With r2SCAN, we obtain for CsZr18Se4S12 (Cmmm) a mass density of 5.65 g/cm3, an energy relative to competing phases of 27 meV/atom, a crystal binding energy relative to isolated atoms of 5.87 eV/atom and a density of states at the Fermi energy of 0.31 per eV per atom.